First-principles data

[DFT-PBEsol] SnCSi4 (space group P2/c, no. 13): unit cell volume (Z = 2) = 213.3 Å³, volume per atom = 17.77 Å³
[DFT-r2SCAN] tetragonal Ru2Si3: unit cell volume (20 atoms) = 274.8 Å³
[DFT-PBEsol] Sn2GeSi (space group R3m, no. 160): unit cell volume (hexagonal axes) = 333.6 Å³, number of formula units Z = 3
[MACE-MPA-0 (machine-learned potential)] Mg5S3Te2 (space group I-4m2): unit cell volume = 550.0 Å³, number of atoms in the cell = 20, volume per atom = 27.50 Å³
[DFT-HSE06] intermetallic Sr4Al5Zn (space group Amm2, no. 38): unit cell volume = 584.2 Å³, number of atoms in the cell = 20, volume per atom = 29.21 Å³
[SevenNet-0 (machine-learned potential)] Ni6Zn2N (space group P4/mmm): unit cell volume (9 atoms) = 99.12 Å³, volume per atom = 11.01 Å³
[DFT-r2SCAN] intermetallic Sr2Au2Sn (space group C2/m, no. 12): unit cell volume (Z = 2) = 274.6 Å³
[DFT-PBEsol] Ti2TaAlIr4Co8 (space group Fmm2, no. 42): unit cell volume = 779.4 Å³, number of formula units Z = 4
[DFT-PBEsol] MgAg2SiTe4 (space group I-42m, no. 121): unit cell volume (16 atoms) = 487.1 Å³
[rev-vdW-DF2] SiP (space group R-3m, no. 166): unit cell volume (hexagonal axes) = 243.6 Å³, number of atoms in the cell = 12, volume per atom = 20.30 Å³
[PET-OMAD-S+D3(BJ) (machine-learned potential)] ε-InSe: unit cell volume (Z = 4) = 218.6 Å³
[rigid-ion Morse (force field)] strontium zinc oxide (SrZnO2) (space group Pnma, no. 62): unit cell volume (16 atoms) = 222.9 Å³
[DFT-r2SCAN] strontium palladium oxide (Sr3Pd2O6) (space group C2/c, no. 15): unit cell volume (44 atoms) = 620.8 Å³, volume per atom = 14.11 Å³
[MACE-MPA-0 (machine-learned potential)] cadmium zinc selenide (CdZn4Se5) (space group R3m, no. 160): unit cell volume (hexagonal axes) = 747.9 Å³, number of atoms in the cell = 30
[DFT-HSE06] CsGdZnTe3 (space group Cmcm): unit cell volume = 907.2 Å³, number of atoms in the cell = 24, volume per atom = 37.80 Å³
[DFT-PBEsol] A15 V3Al: unit cell volume (Z = 2) = 107.2 Å³
[r2SCAN+rVV10] Na2TmSbSe4 (space group P2/m, no. 10): unit cell volume (8 atoms) = 199.1 Å³, volume per atom = 24.89 Å³
[DFT-PBEsol] Mn2WCo3Pt3Ni3 (space group P-1, no. 2): unit cell volume = 147.1 Å³, number of formula units Z = 1
[rev-vdW-DF2] C (space group R-3m, no. 166): unit cell volume (hexagonal axes, 12 atoms) = 108.2 Å³
[r2SCAN+SOC] TiNbAs (space group P4/nmm): unit cell volume (6 atoms) = 98.78 Å³, volume per atom = 16.46 Å³
[Stillinger-Weber (force field)] CdZn7S7Se (space group P3m1, no. 156): unit cell volume (16 atoms) = 331.2 Å³
[DFT-r2SCAN] CdBe7S5Se3 (space group P3m1): unit cell volume (16 atoms) = 267.2 Å³, volume per atom = 16.70 Å³
[DFT-r2SCAN] scandium gallium oxide (Sc3GaO) (space group Pm-3m, no. 221): unit cell volume (Z = 1) = 82.15 Å³
[DFT-r2SCAN] La2CeO4Cl2 (space group I4/mmm, no. 139): unit cell volume (18 atoms) = 314.5 Å³
[PET-OMAD-S (machine-learned potential)] gold antimonide (AuSb2) (space group Pa-3, no. 205): unit cell volume = 297.1 Å³, number of atoms in the cell = 12, volume per atom = 24.75 Å³
[r2SCAN+rVV10] NaLiTiF6 (space group P312): unit cell volume (9 atoms) = 107.3 Å³
[PET-OMat-S (machine-learned potential)] yttrium silicide (Y3Si2) (space group P4/mbm, no. 127): unit cell volume = 237.3 Å³, number of atoms in the cell = 10
[B3LYP] chalcopyrite ZnSiAs2: unit cell volume = 361.1 Å³, number of formula units Z = 4, volume per atom = 22.57 Å³
[LDA+U] cadmium mercury telluride (Cd2HgTe3) (space group I-4m2, no. 119): unit cell volume (12 atoms) = 399.6 Å³
[Stillinger-Weber (force field)] CdHg5Te6 (space group P31m): unit cell volume (12 atoms) = 404.9 Å³
[r2SCAN+rVV10] rubidium silver chloride (Rb4AgCl7) (space group C2/m, no. 12): unit cell volume = 776.2 Å³, number of atoms in the cell = 24
[r2SCAN+D3(BJ)] Sn2TiSe5S (space group Cm, no. 8): unit cell volume = 443.4 Å³, number of atoms in the cell = 18